DFT results

Sc<sub>2</sub>AsTe (No. 194) was studied in DFT-r2SCAN, where its real part of the dielectric function at 633 nm equals 5.2 and its ε<sub>2</sub> at 633 nm equals 10.
Within DFT-r2SCAN, CaCu<sub>3</sub>Al<sub>5</sub> (No. 63) is found to have a real part of the dielectric function at 633 nm of -3.8 and an ε<sub>2</sub> at 633 nm of 26.